P2SeY3 (P-3m1) / phonons alone in r2SCAN, at 300 K / r2SCAN electron mean free path at 300 K, including any spin-orbit correction 17.3 nm / ρ_ph(300 K) from r2SCAN with any SOC correction 15.95 uOhm cm